First-principles data

HSE06, on the structure from r2SCAN+rVV10 predicts that LaPS4 (Pnnm, No. 58) has an ε∞ (HSE06) of 5.03.
r2SCAN gives BaTl3 (P6_3/mmc, No. 194) a ΔEf of -0.39 eV/atom.